According to Stillinger-Weber (force field), rhombohedral Cd2SeTe [R3m, rhombohedral] has a unit cell volume (hexagonal axes, 48 atoms) of 1475 Å³.
According to DFT-r2SCAN, trigonal Li-Pt-Sn compound Li2Pt2Sn [P3m1, trigonal] has a unit cell volume (5 atoms) of 84.55 Å³.
According to DFT-PBE, tetragonal sodium tantalum niobium oxide Na2TaNbO6 [P4/mmm, tetragonal] has a unit cell volume (10 atoms) of 125.6 Å³.
According to DFT-r2SCAN, tetragonal Ta-Mo-Fe compound Ta4MoFe [P4/mmm, tetragonal] has a unit cell volume (Z = 1) of 98.22 Å³.
At the DFT-r2SCAN level, monoclinic magnesium niobium oxide Mg2Nb3O8 [C2/m, monoclinic] shows a unit cell volume of 305.3 Å³ and a number of atoms in the cell of 26.
At the DFT-r2SCAN level, SrTaO2N [Cc] shows a unit cell volume of 263.2 Å³ and a number of atoms in the cell of 20.
At the DFT-PBEsol level, tetragonal bismuth gallium nitride BiGaN2 [P4/mmm, tetragonal] shows a unit cell volume (Z = 1) of 54.26 Å³.
According to DFT-r2SCAN, orthorhombic Ti-Mo compound Ti5Mo3 [Pmm2, orthorhombic] has a unit cell volume (8 atoms) of 130.8 Å³.
At the DFT-PBE level, MnPO4 [Cmcm] shows a unit cell volume of 268.9 Å³, a number of atoms in the cell of 24 and a volume per atom of 11.20 Å³.
According to TM, InAl7N5As3 [Pm] has a unit cell volume of 236.0 Å³ and a number of formula units Z of 1.
At the Stillinger-Weber (force field) level, rhombohedral Cd5S3Se2 [R3m, rhombohedral] shows a unit cell volume (hexagonal axes, 30 atoms) of 778.4 Å³.
According to DFT-HSE06, wurtzite ZnS [P63mc] has a unit cell volume (4 atoms) of 79.96 Å³ and a volume per atom of 19.99 Å³.
According to DFT-r2SCAN, 9R copper has a unit cell volume (hexagonal axes, 9 atoms) of 103.0 Å³.
According to PET-OMat-S (machine-learned potential), CaAgAl4Ge2 [R-3m] has a unit cell volume (hexagonal axes, Z = 3) of 499.2 Å³.
At the MACE-MPA-0 (machine-learned potential) level, trigonal TiV3Si2C6 [P3m1, trigonal] shows a unit cell volume of 137.7 Å³ and a number of atoms in the cell of 12.
At the DFT-PBEsol level, RbHgInF6 [P312] shows a unit cell volume of 177.4 Å³ and a number of atoms in the cell of 9.